r2SCAN meta-GGA run on CeMgGa intermetallic in No. 189 finished: L* = 82, a* = 0.00, CIELAB b* = 4, C*_ab = 4